First-principles data

compound & space group & system & theory & remark & substitution energy [eV] \\
\hline
Ti2NbAl9 & C2/m & Ga substituting for Al (site 2 of 5), 1 in 27 & PET-OMAD-S (machine-learned potential) & - & -0.07 \\
2H-zinc monosulfide & - & carbon-on-zinc substitution (CZn), substituted fraction x = 1/24 & SOGGA & doubtful: it includes the strain energy of another functional's geometry & 6.05 \\
CrTi2MoN4 & P3m1 & tungsten-on-chromium substitution (WCr), substituted fraction x = 1/4 & DFT (PBEsol) & - & -0.21 \\
α-iron disilicide & - & rhodium-on-silicon substitution (RhSi), substituted fraction x = 1/16 & revTPSS & doubtful: it includes the strain energy of another functional's geometry & 0.65 \\
Ti2Co3Al3 & P4mm & silicon-on-aluminum substitution (SiAl) (12-fold site), substituted fraction x = 1/12 & MACE-MPA-0 (machine-learned potential) & - & -0.15 \\
PtAgBi6 & R-3 & Cd substituting for Ag, 1 in 4 & DFT (PBEsol) & - & 0.05 \\
rock-salt hafnium(III) nitride & - & lutetium-on-hafnium substitution (LuHf), substituted fraction x = 1/27 & optPBE-vdW & doubtful & -0.24 \\
RbCo2Se2 & I4/mmm & sulfur-on-selenium substitution (SSe), substituted fraction x = 1/10 & PET-OMat-S (machine-learned potential) & - & -0.38 \\
Sr2CaAl9 & R-3m & yttrium-on-strontium substitution (YSr), substituted fraction x = 1/8 & DFT (PBEsol) & - & -0.53 \\
Cu2MnGeS4 & I-42m & Hg substituting for Cu, 1 in 8 & DFT (r2SCAN) & - & 1.68 \\
ordered W0.25Mo0.75P1.5As0.5 & Cm & silicon-on-phosphorus substitution (SiP) (site 2 of 6), substituted fraction x = 1/18 & hybrid DFT (HSE06) & - & 0.71 \\
TiNbV4 & F-43m & Ta substituting for Nb, 1 in 4 & BLYP & doubtful: it includes the strain energy of another functional's geometry & -0.11 \\